Formula & Symmetry & Case & Theory & Result \\
\hline
Ta₂V₂C₃ & R3m, #160 & - & PET-MAD-S 1.6 (machine-learned potential) & Hill-averaged shear modulus GH 157.8 GPa; Young's modulus E in the Hill approximation 388.7 GPa; C11 463.9 GPa; C12 121.3 GPa; C13 143.3 GPa; C33 430.6 GPa \\
V3C & Cmcm & - & PET-OMAD-S (machine-learned potential) & Hill-averaged shear modulus GH 107.7 GPa; Young's modulus E in the Hill approximation 281.2 GPa; Poisson's ratio from the Hill-averaged bulk and shear moduli 0.305; polycrystalline longitudinal elastic wave velocity vl 7.688 km s⁻¹; polycrystalline transverse sound velocity 4.069 km s⁻¹; elastic Debye temperature θD 618.0 K \\
Ca₄NPSe & Cmcm, #63 & - & MACE-MPA-0 (machine-learned potential) & Hill-averaged shear modulus GH 35.77 GPa; Young's modulus E in the Hill approximation 87.47 GPa; highest Γ-point phonon frequency of the simulation cell 469.5 cm⁻¹; Poisson's ratio from the Hill-averaged bulk and shear moduli 0.223; polycrystalline longitudinal elastic wave velocity vl 5.836 km s⁻¹; polycrystalline transverse sound velocity 3.486 km s⁻¹ \\
RhSi₂ & Fm-3m, #225 & - & PET-MAD-S 1.6 (machine-learned potential) & Hill-averaged shear modulus GH 5.21 GPa; Young's modulus E in the Hill approximation 15.45 GPa; C11 158.3 GPa; C12 157.1 GPa; C44 14.39 GPa; Poisson's ratio from the Hill-averaged bulk and shear moduli 0.484 \\
Ti₄WCo₃ & P4/mmm, #123 & - & EAM (force field) & Hill-averaged shear modulus GH 50.19 GPa; Young's modulus E in the Hill approximation 135.1 GPa; C11 176.3 GPa; C12 130.5 GPa; C13 133.8 GPa; C33 167.9 GPa \\
LaYO₂ & R-3m, #166 & - & r2SCAN & Hill-averaged shear modulus GH 43.67 GPa; Young's modulus E in the Hill approximation 114.3 GPa; C11 144.7 GPa; C12 61.68 GPa; C13 70.29 GPa; C33 219.2 GPa \\
V₅Al₄ & I4/mmm, #139 & - & MACE-MPA-0 (machine-learned potential) & Hill-averaged shear modulus GH 53.21 GPa; Young's modulus E in the Hill approximation 138.6 GPa; C11 193.4 GPa; C12 80.48 GPa; C13 102.8 GPa; C33 119.7 GPa \\
Rb2PdPtO4 & C2 & C2 order & SevenNet-0 (machine-learned potential) & Hill-averaged shear modulus GH 11.36 GPa; Young's modulus E in the Hill approximation 30.22 GPa; highest Γ-point phonon frequency of the simulation cell 542.3 cm⁻¹; ΔE relative to the Amm2 configuration 9.690 meV/atom; Poisson's ratio from the Hill-averaged bulk and shear moduli 0.330; polycrystalline longitudinal elastic wave velocity vl 3.013 km s⁻¹ \\